Computed values

rVV10 run on MgCdAt4 [I41/a] finished: volume of the unit cell = 1048 Å³, number of formula units Z = 4, volume per atom = 43.67 Å³
rVV10 run on HfSnS2Se2 [Cm] finished: unit cell volume (Z = 2) = 303.7 Å³
r2SCAN+rVV10 run on CsHS [P4/nmm] finished: unit-cell volume (6 atoms) = 154.1 Å³, volume per atom = 25.68 Å³
DFT (r2SCAN) run on NaZnGaN2 [P3m1] finished: volume of the unit cell (5 atoms) = 61.40 Å³, volume per atom = 12.28 Å³
DFT (r2SCAN) run on DyAl [Pm-3m] finished: cell volume = 46.02 Å³, number of atoms in the cell = 2
PET-OMat-S (machine-learned potential) run on CrCoPt6 [P4mm] finished: volume of the unit cell = 117.8 Å³, number of formula units Z = 1
rev-vdW-DF2 run on Y3CBi [Cmmm] finished: unit cell volume = 478.2 Å³, number of formula units Z = 4
DFT (r2SCAN) run on InGaAlAs3 [P3m1] finished: unit cell volume (6 atoms) = 147.9 Å³